[LDA] diamond-cubic Ge (Fd-3m): volume of the conventional unit cell = 182.3 Å³, number of atoms in the cell = 8
[PET-MAD-S 1.6 (machine-learned potential)] Sn5SSe2Te2 (Imm2): volume of the conventional unit cell = 591.0 Å³, number of formula units Z = 2
[PBEsol] Rb2NaBiF6 (P4/mmm): volume of the conventional unit cell = 192.0 Å³, number of formula units Z = 1
[HSE06] Ti2Cu3 (C2/m): volume of the conventional unit cell (Z = 2) = 139.0 Å³